Calculated properties

Compound; Space group; Functional; Result
In2Al2N3P; Pm; MACE-MPA-0 (machine-learned potential); "volume of the unit cell 120.8 Å³; number of atoms in the cell 8"
CdO; Fm-3m; AM05; "volume of the unit cell (8 atoms) 104.6 Å³; volume per atom 13.07 Å³"
Hf2GeSiO8; I-4; r²SCAN+rVV10; "volume of the unit cell 239.0 Å³; number of formula units Z 2"
Sc3Ru3BP2; P-62m; r2SCAN meta-GGA; "volume of the unit cell 126.9 Å³; number of formula units Z 1"
ZrV3C4; No. 221; r2SCAN meta-GGA; "volume of the unit cell 80.07 Å³; number of atoms in the cell 8; volume per atom 10.01 Å³"
TaMnPd6; No. 187; DFT (PBEsol); volume of the unit cell (Z = 1) 117.2 Å³
Ga2Ge7; No. 215; r2SCAN meta-GGA; "volume of the unit cell (9 atoms) 205.7 Å³; volume per atom 22.86 Å³"
TaRe2S4Se2; No. 156; r²SCAN+D3(BJ); "volume of the unit cell 181.0 Å³; number of atoms in the cell 9"
CaRu3SnGe; No. 187; PET-OMat-S (machine-learned potential); "volume of the unit cell (6 atoms) 112.3 Å³; volume per atom 18.72 Å³"
IrCo3Ni3; No. 160; DFT (PBEsol); "volume of the unit cell (hexagonal axes) 234.9 Å³; number of atoms in the cell 21"
Rb3Ca2F7; No. 139; r2SCAN meta-GGA; volume of the unit cell (24 atoms) 450.2 Å³
RhCu7; No. 225; AM05; volume of the unit cell (32 atoms) 374.1 Å³